When NiTiGeO5 in P-1 is calculated with r2SCAN+U, the unit cell volume is 795.2 Å³, the number of atoms in the cell is 80 and the volume per atom is 9.940 Å³.
When Ag3ZnO2 in P63/mmc is calculated with DFT (r2SCAN), the unit-cell volume (Z = 2) is 157.3 Å³.
We ran DFT (r2SCAN) on α-zinc pyrovanadate and found that its unit cell volume is 579.0 Å³ and its number of atoms in the cell is 44.
We ran DFT-PBEsol on Fe3Co4Ge2 in P-3m1 and found that its volume of the conventional unit cell is 100.8 Å³ and its number of atoms in the cell is 9.
When Lu2MgS4 in Fd-3m is calculated with r2SCAN+rVV10, the volume of the conventional unit cell is 1298 Å³, the number of formula units Z is 8 and the volume per atom is 23.18 Å³.
When LiInSiO4 in Pnma is calculated with r2SCAN+rVV10, the unit cell volume (Z = 4) is 305.5 Å³ and the volume per atom is 10.91 Å³.
When Sr2NiAl2Ga in P-6m2 is calculated with DFT (LDA), the unit cell volume (Z = 1) is 140.7 Å³.
We ran DFT (r2SCAN) on Li5EuS4 in R-3m and found that its unit cell volume (hexagonal axes) is 1118 Å³ and its number of formula units Z is 6.
When LaBiS3 in Pnma is calculated with DFT-PBE, the volume of the conventional unit cell (Z = 4) is 510.0 Å³.
When WIr2Co in Cmcm is calculated with MACE-MPA-0 (machine-learned potential), the volume of the conventional unit cell (Z = 4) is 220.1 Å³.
When Na5LiBi2 in R3m is calculated with r2SCAN+rVV10, the unit cell volume (hexagonal axes) is 613.4 Å³ and the number of formula units Z is 3.
We ran AM05 on LiYPtSn in F-43m and found that its cell volume V is 293.4 Å³ and its number of atoms in the cell is 16.
When rock-salt cadmium(II) telluride is calculated with DFT-PBEsol, the unit cell volume (Z = 4) is 214.2 Å³ and the volume per atom is 26.78 Å³.
When SrAgZnSi2 in I-4m2 is calculated with WC, the volume of the conventional unit cell (Z = 2) is 191.2 Å³.
We ran hybrid DFT (HSE06) on GaAlSSe2 in Cc and found that its conventional cell volume (20 atoms) is 489.4 Å³ and its volume per atom is 24.47 Å³.
We ran DFT-PBE on RuNiCo3 in I4mm and found that its conventional cell volume (10 atoms) is 117.2 Å³.
We ran r2SCAN+rVV10 on AlB2-type MgB2 in P6/mmm and found that its unit cell volume is 28.56 Å³ and its number of atoms in the cell is 3.
When CdCN2 (cadmium carbodiimide) in R-3m is calculated with PET-OMAD-S (machine-learned potential), the cell volume V (hexagonal axes) is 156.6 Å³ and the number of atoms in the cell is 12.
We ran PET-MAD-S 1.6 (machine-learned potential) on TaC in P63mc and found that its conventional cell volume (16 atoms) is 223.6 Å³ and its volume per atom is 13.98 Å³.
When W4CuAl3 in P3m1 is calculated with hybrid DFT (HSE06), the unit-cell volume is 122.0 Å³ and the number of atoms in the cell is 8.
When ZrSi3O8 in C2/m is calculated with SevenNet-l3i5+D3(BJ) (machine-learned potential), the conventional cell volume is 217.2 Å³ and the number of formula units Z is 2.
When PtS2 (platinum disulphide) in P63/mmc is calculated with optB88-vdW, the unit cell volume is 113.0 Å³, the number of formula units Z is 2 and the volume per atom is 18.83 Å³.
We ran DFT (r2SCAN) on LiMn2AgAs2 in P4/nmm and found that its cell volume (12 atoms) is 222.6 Å³.
When Y2PTe2S in P-3m1 is calculated with DFT-PBEsol, the conventional cell volume (Z = 1) is 142.3 Å³.